Simulation summary

Q: What does DFT-r2SCAN give for rhombohedral RbClO3 (R3m, no. 160)?
A: The root-mean-square displacement of rubidium along the c axis at 298 K is 0.176 angstrom, the Rb RMS displacement ⊥ c at 298 K is 0.147 angstrom, the root-mean-square displacement of chlorine along the c axis at 298 K is 0.128 angstrom, the Cl RMS displacement ⊥ c at 298 K is 0.132 angstrom, the root-mean-square displacement of oxygen along the c axis at 298 K is 0.187 angstrom and the O RMS displacement ⊥ c at 298 K is 0.163 angstrom.

Q: What does r²SCAN+rVV10 give for trigonal ordered CrSe1.5S0.5 (P3m1, no. 156)?
A: The root-mean-square displacement of chromium along the c axis at 298 K is 0.093 angstrom, the Cr RMS displacement ⊥ c at 298 K is 0.082 angstrom, the root-mean-square displacement of selenium along the c axis at 298 K is 0.092 angstrom, the Se RMS displacement ⊥ c at 298 K is 0.090 angstrom, the root-mean-square displacement of sulfur along the c axis at 298 K is 0.093 angstrom and the S RMS displacement ⊥ c at 298 K is 0.092 angstrom.

Q: What does DFT-r2SCAN give for tetragonal ordered Mg0.875Cd0.0625Zn0.0625O (P4/mmm, no. 123)?
A: The root-mean-square displacement of oxygen along the c axis at 298 K is 0.066 angstrom and the O RMS displacement ⊥ c at 298 K is 0.066 angstrom.

Q: What does DFT-r2SCAN give for monoclinic ScAgP2O7 (P2_1/c, no. 14)?
A: The √⟨u_a²⟩ of P at 298 K is 0.074 angstrom, the r.m.s. amplitude of vibration of phosphorus parallel to the b axis at 298 K is 0.079 angstrom, the root-mean-square displacement of phosphorus along the c axis at 298 K is 0.076 angstrom, the √⟨u_a²⟩ of O at 298 K is 0.106 angstrom, the r.m.s. amplitude of vibration of oxygen parallel to the b axis at 298 K is 0.101 angstrom and the root-mean-square displacement of oxygen along the c axis at 298 K is 0.106 angstrom.

Q: What does DFT-r2SCAN give for orthorhombic AlLaBaO4 (P2_12_12_1, no. 19)?
A: The √⟨u_a²⟩ of Ba at 298 K is 0.087 angstrom, the r.m.s. amplitude of vibration of barium parallel to the b axis at 298 K is 0.082 angstrom, the root-mean-square displacement of barium along the c axis at 298 K is 0.085 angstrom, the √⟨u_a²⟩ of La at 298 K is 0.072 angstrom, the r.m.s. amplitude of vibration of lanthanum parallel to the b axis at 298 K is 0.070 angstrom and the root-mean-square displacement of lanthanum along the c axis at 298 K is 0.070 angstrom.

Q: What does DFT-r2SCAN give for monticellite (MgCaSiO4)?
A: The √⟨u_a²⟩ of Ca at 298 K is 0.072 angstrom, the r.m.s. amplitude of vibration of calcium parallel to the b axis at 298 K is 0.073 angstrom, the root-mean-square displacement of calcium along the c axis at 298 K is 0.080 angstrom, the √⟨u_a²⟩ of Mg at 298 K is 0.083 angstrom, the r.m.s. amplitude of vibration of magnesium parallel to the b axis at 298 K is 0.076 angstrom and the root-mean-square displacement of magnesium along the c axis at 298 K is 0.076 angstrom.

Task: estimate the r²SCAN+rVV10 result for monoclinic C2H10N2O12S4Zn3 (C2/c, no. 15).
Answer: √⟨u_a²⟩ of S at 298 K 0.124 angstrom, r.m.s. amplitude of vibration of sulfur parallel to the b axis at 298 K 0.126 angstrom, root-mean-square displacement of sulfur along the c axis at 298 K 0.114 angstrom, √⟨u_a²⟩ of O at 298 K 0.158 angstrom, r.m.s. amplitude of vibration of oxygen parallel to the b axis at 298 K 0.138 angstrom and root-mean-square displacement of oxygen along the c axis at 298 K 0.143 angstrom

Q: What does r²SCAN+rVV10 give for orthorhombic MgBaS2 (Pmmn, no. 59)?
A: The √⟨u_a²⟩ of S at 298 K is 0.107 angstrom, the r.m.s. amplitude of vibration of sulfur parallel to the b axis at 298 K is 0.093 angstrom and the root-mean-square displacement of sulfur along the c axis at 298 K is 0.098 angstrom.

Task: estimate the r²SCAN+rVV10 result for orthorhombic PbS (Pnma, no. 62).
Answer: √⟨u_a²⟩ of Pb at 298 K 0.128 angstrom, r.m.s. amplitude of vibration of lead parallel to the b axis at 298 K 0.129 angstrom, root-mean-square displacement of lead along the c axis at 298 K 0.137 angstrom, √⟨u_a²⟩ of S at 298 K 0.123 angstrom, r.m.s. amplitude of vibration of sulfur parallel to the b axis at 298 K 0.120 angstrom and root-mean-square displacement of sulfur along the c axis at 298 K 0.130 angstrom

Q: What does r²SCAN+rVV10 give for tetragonal ordered HgSn0.5Si0.5As2 (I-4, no. 82)?
A: The root-mean-square displacement of mercury along the c axis at 298 K is 0.171 angstrom, the Hg RMS displacement ⊥ c at 298 K is 0.175 angstrom, the root-mean-square displacement of tin along the c axis at 298 K is 0.105 angstrom, the Sn RMS displacement ⊥ c at 298 K is 0.110 angstrom, the root-mean-square displacement of silicon along the c axis at 298 K is 0.099 angstrom and the Si RMS displacement ⊥ c at 298 K is 0.100 angstrom.

Task: estimate the r²SCAN+rVV10 result for RbAu3S2 (P-3m1).
Answer: root-mean-square displacement of rubidium along the c axis at 298 K 0.193 angstrom, Rb RMS displacement ⊥ c at 298 K 0.201 angstrom, root-mean-square displacement of gold along the c axis at 298 K 0.168 angstrom, Au RMS displacement ⊥ c at 298 K 0.170 angstrom, root-mean-square displacement of sulfur along the c axis at 298 K 0.159 angstrom and S RMS displacement ⊥ c at 298 K 0.180 angstrom

Q: What does r²SCAN+rVV10 give for monoclinic Rb2SiS3 (C2/m, no. 12)?
A: The √⟨u_a²⟩ of S at 298 K is 0.160 angstrom, the r.m.s. amplitude of vibration of sulfur parallel to the b axis at 298 K is 0.154 angstrom and the root-mean-square displacement of sulfur along the c axis at 298 K is 0.147 angstrom.

Task: estimate the r²SCAN+U result for tavorite LiFePO5H.
Answer: √⟨u_a²⟩ of Li at 298 K 0.111 angstrom, r.m.s. amplitude of vibration of lithium parallel to the b axis at 298 K 0.104 angstrom, root-mean-square displacement of lithium along the c axis at 298 K 0.147 angstrom, √⟨u_a²⟩ of Fe at 298 K 0.070 angstrom, r.m.s. amplitude of vibration of iron parallel to the b axis at 298 K 0.067 angstrom and root-mean-square displacement of iron along the c axis at 298 K 0.069 angstrom

Q: What does r²SCAN+rVV10 give for La3BiS6 (R-3)?
A: The root-mean-square displacement of lanthanum along the c axis at 298 K is 0.108 angstrom, the La RMS displacement ⊥ c at 298 K is 0.103 angstrom, the root-mean-square displacement of bismuth along the c axis at 298 K is 0.110 angstrom, the Bi RMS displacement ⊥ c at 298 K is 0.105 angstrom, the root-mean-square displacement of sulfur along the c axis at 298 K is 0.128 angstrom and the S RMS displacement ⊥ c at 298 K is 0.110 angstrom.

Task: estimate the r²SCAN+U result for orthorhombic MoNiO4 (Cmcm, no. 63).
Answer: √⟨u_a²⟩ of Ni at 298 K 0.074 angstrom, r.m.s. amplitude of vibration of nickel parallel to the b axis at 298 K 0.077 angstrom, root-mean-square displacement of nickel along the c axis at 298 K 0.074 angstrom, √⟨u_a²⟩ of Mo at 298 K 0.064 angstrom, r.m.s. amplitude of vibration of molybdenum parallel to the b axis at 298 K 0.068 angstrom and root-mean-square displacement of molybdenum along the c axis at 298 K 0.077 angstrom

Task: estimate the DFT-r2SCAN result for orthorhombic CdCsP3O9 (Pnma, no. 62).
Answer: √⟨u_a²⟩ of P at 298 K 0.114 angstrom, r.m.s. amplitude of vibration of phosphorus parallel to the b axis at 298 K 0.096 angstrom, root-mean-square displacement of phosphorus along the c axis at 298 K 0.094 angstrom, √⟨u_a²⟩ of O at 298 K 0.147 angstrom, r.m.s. amplitude of vibration of oxygen parallel to the b axis at 298 K 0.137 angstrom and root-mean-square displacement of oxygen along the c axis at 298 K 0.125 angstrom